Ni3V5Hf2 (Cmcm, orthorhombic)
functional: DFT (r2SCAN)
remark: the magnetic order is undecided
total magnetic moment: 1.24 μB/formula unit